First-principles data

| compound | symmetry | functional | bare conduction-electron plasma energy Ep [eV] | smallest principal Drude plasma energy ħω_p [eV] | lowest plasmon energy [eV] | plasmonic FOM (−Re ε/Im ε) at 633 nm | percentage of solar radiation absorbed by an opaque slab [%] | daylight transmission at 10 nm thickness [%] |
|---|---|---|---|---|---|---|---|---|
| Mg5ZnGa6 | Immm | r2SCAN | 8.95 | 8.10 | 13.27 | 0.95 | 16 | 14 |